DFT results

When the (010) facet of SrAlSiN₃ in Cc, no. 9 is calculated with DFT-r2SCAN, the surface ionization potential (IP) is 3.2 eV. We ran r2SCAN+rVV10 on Pb2SnS2Cl2 in C2/m and found that its electron mass parallel to the b-axis is 0.30 m_e, its conduction-band effective mass at 12° from [101̄] is 0.45 m_e and its conduction-band effective mass at 25° from [101] is 0.90 m_e. We ran vdW-DF-C09 on the (001) facet of TiV₃ in Cmcm, no. 63 (8.4 Å film) and found that its D(E) averaged from about 0.2 eV below to about 0.2 eV above E_F is 1.559 states/eV per atom. We ran r2SCAN shifted to the HSE06 gap on YTaPt₂Sn₂ in Pmn2₁, no. 31 and found that its static index of refraction (electronic only) is 4.01, its electronic dielectric constant is 16.1, its RI at 589 nm is 5.68, its Δn (long-wavelength limit) is 0.011, its birefringence value (Δn) at λ = 589 nm is 0.390 and its lowest photon energy with direct absorption coefficient α_dir ≥ 1 μm⁻¹ is 1.65 eV. When Ni4AgZn4Al in P4/mmm is calculated with r2SCAN+rVV10 (remark: the magnetic order is undecided), the highest magnetic moment on any atom is 0.20 Bohr magnetons, the μ_0M_s is 0.04 T, the absolute spin polarisation at the Fermi level is 7 % and the lowest energy among non-FM spin configurations, referenced to FM is 1 meV per magnetic atom. When ikunolite (Bi₄S₃) is calculated with DFT-HSE06, the theoretical band gap with SOC is 0.00 eV. We ran DFT-r2SCAN on Pu2C2Cl in C2/c and found that its total magnetic moment per atom is 0.0 μB/atom. When tetragonal silver indium selenide (+1.5% biaxial strain in the (110) plane) is calculated with optPBE-vdW, the lowest optical-branch frequency at the BZ center (negative for an imaginary mode) is 22.75 cm-1. We ran DFT-r2SCAN on Ti₂Ni₂SnSb in I4̄2d, no. 122 and found that its shear elastic modulus is 74.1 GPa, its elastic modulus (E) is 189 GPa, its lateral contraction ratio ν is 0.27, its density ρ is 7.32 g/cm^3, its bulk modulus under hydrostatic loading is 138 GPa and its universal elastic anisotropy (A_U) is 0.00. When amorphous Ge33As30Sb6Te31 is calculated with r2SCAN+rVV10 (remark: a learned potential made the glass), the density ρ is 5.42 g/cm^3. When MoSeS (molybdenum sulfide selenide) in P3̄m1, no. 164 is calculated with r2SCAN with spin–orbit coupling (remark: The undoped crystal's own electrons and holes change the coefficient by 10 μV/K or more up to 10¹⁹ per cm³ at 900 K, and the second set's often at heavier doping and lower temperature too. Those values hang on the gap, and on giving electrons and holes the same relaxation time. r2SCAN usually makes a gap too narrow. HSE06 gives these bands a gap of 1.29 eV), the undoped electrical conductivity over relaxation time at 600 K is 0.0023 ×10¹⁸ per Ω m s and the undoped electrical conductivity over relaxation time at 900 K is 0.066 ×10¹⁸ per Ω m s. We ran r2SCAN+rVV10 with HSE06 band edges on Ag₂BaGeS₄(100) on top of TlSbTe₂(0001) and found that its valence band offset ΔE_v (positive if lower in TlSbTe₂) is -1.11 eV.